Simulation summary

## trititanium pentoxide (Cc)
r²SCAN+U with independent particles and r²SCAN+U's gap, where absorption reaches 1 per μm results
photon energy at which the absorption coefficient reaches 1 μm⁻¹: 0.97 eV